Calculated properties

| compound | symmetry | method | result |
|---|---|---|---|
| Cs4CrAgAs3 | Pm | r2SCAN+rVV10 | unit cell volume (Z = 2) 627.3 Å³; volume per atom 34.85 Å³ |
| BaTi5GaN2 | Pbcm | r²SCAN | cell volume (72 atoms) 1386 Å³ |
| BaFe(AsO4)2 | C2/m | r2SCAN+U | unit-cell volume (24 atoms) 339.8 Å³; volume per atom 14.16 Å³ |
| LaYGaIn | F-43m | HSE06 | unit cell volume 430.3 Å³; number of atoms in the cell 16 |
| Rb4K4I7Br | P-43m | r2SCAN+rVV10 | volume of the conventional unit cell 625.3 Å³; number of formula units Z 1 |
| PtRh | R-3m | HSE06 | volume of the conventional unit cell (hexagonal axes, 6 atoms) 85.95 Å³ |
| HfPtS2Se2 | P2/m | r2SCAN+rVV10 | cell volume 134.3 Å³; number of formula units Z 1 |
| Hf2SnS5Se | Cm | rev-vdW-DF2 | conventional cell volume (Z = 2) 416.0 Å³; volume per atom 23.11 Å³ |
| cubic ZrOS | - | PBEsol | cell volume V 182.8 Å³; number of formula units Z 4; volume per atom 15.23 Å³ |
| alpha-Fe | - | PBE | cell volume (2 atoms) 23.01 Å³ |
| Sc3Co2Pd | P4/mmm | PBEsol | volume of the unit cell (6 atoms) 92.90 Å³ |
| Hf3SiO8 | I-42m | HSE06 | unit-cell volume 253.2 Å³; number of formula units Z 2 |